Calculated properties

Task: estimate the r²SCAN+rVV10 result for Sb(0001) on a 4H-structured SiC(10−10) substrate (remark: this method failed its lab check).
Answer: work of separation 1.46 J/m² and contact angle 0 degrees

Task: estimate the r²SCAN+rVV10 result for F-43m NiMnSb(100) on Amm2 BaTiO3(100) (remark: this method failed a lab check: work of separation).
Answer: work of separation 2.28 J/m²